Simulation summary

Within DFT-r2SCAN, SrMgBiH (No. 129) is found to have an electron density-of-states effective mass of 0.56 m0, a conduction band effective density of states N_c at room temperature of 1e+19 cm⁻³, an energy separation between the two lowest conduction bands of 0.00 eV, a valence-band hole effective mass of 0.39 m0, a hole density-of-states effective mass of 0.54 m0 and an effective density of states in the valence band at room temperature of 1e+19 cm⁻³.
Pd₃Pt₄Al (No. 139) was studied in DFT-r2SCAN, where its net spin moment equals 0.07 Bohr magnetons per atom.
Within DFT-HSE06, NaPrCr2O8 (I-4m2) (remark: 4f levels left out) is found to have a calculated min. direct gap of 3.63 eV.
Within r2SCAN+U, CrSn(PO₄)₂ (No. 11) is found to have an average QTAIM atomic volume of Cr of 10.8 Å^3, an average QTAIM atomic volume of Sn of 10.3 Å^3, an average QTAIM atomic volume of P of 2.8 Å^3 and an average QTAIM atomic volume of O of 15.2 Å^3.